B4C (boron carbide) (space group P1), (001) surface, outermost layer 2 B, subsurface 2 B, C, C, 2 B, 2 B, B3C, 2 B, 2 B, C, C and B by DFT (r2SCAN) → E_vac − EF 4.71 eV
CaPtP (space group P2_13) by DFT (r2SCAN) → closest Pt–P contact distance 2.30 angstrom, closest Ca–P contact distance 2.93 angstrom
PtNiSi4 (space group R-3m) by PBEsol+DMFT → largest long-lived d-shell local moment in the paramagnetic state 0.024 Bohr magnetons, largest instantaneous d-electron local moment 0.988 Bohr magnetons, quasiparticle mass enhancement 1.045
LiTlSrO3 (space group P2_1/m) by r2SCAN shifted to the HSE06 gap → computed excess of the optical onset over the energy gap 0.33 eV, photon energy hν at the 10 per micron onset of direct absorption 3.58 eV, α at 589 nm (direct transitions only) 0.00 per μm, theoretical maximum power conversion efficiency of a 0.5 μm thick solar cell from direct absorption 6.0 %
VRuCo2 (space group P4/mmm) by DFT (r2SCAN) → heat of formation -0.04 eV atom⁻¹
ZnS(110) with a RuAl overlayer by r2SCAN with HSE06 band edges (remark: this method failed a lab check: a barrier's change between two contacts on one III–V crystal; this method failed a lab check: a barrier's change between two nitrides or other such compounds on Si or Ge) → Schottky barrier to the conduction band 1.54 eV, Schottky barrier to the valence band 1.82 eV
LiLuNiSn (space group F-43m) by DFT (r2SCAN) → conduction-band effective mass 0.66 m₀
Na3SiO3(OH)·H2O (space group P2_1/c) by DFT (r2SCAN) → density-of-states mass of conduction electrons 0.48 m₀, effective density of states at the conduction band edge at 300 K 8.3e+18 per cm³, CB1–CB2 separation 1.50 eV, effective mass of a hole (m*h) 28 m₀, hole DOS effective mass 14 m₀, effective density of states for holes at T = 300 K 1.3e+21 per cm³